Within r²SCAN with spin–orbit coupling, electrons in MgGa2Se2S2 (R-3m) is found to have a (S²σ/τ)_max at T = 300 K subject to abs(S) ≥ 100 μV/K of 1.9 ×10¹⁰ W/(m K² s) and a (S²σ/τ)_max at T = 600 K subject to abs(S) ≥ 100 μV/K of 5.9 ×10¹⁰ W/(m K² s).
Hole-type charge carriers in CuAu-ordered CuAlSe2 was studied in HSE06 with spin–orbit coupling, where its (S²σ/τ)_max at T = 300 K subject to abs(S) ≥ 100 μV/K equals 9.2 ×10¹⁰ W/(m K² s).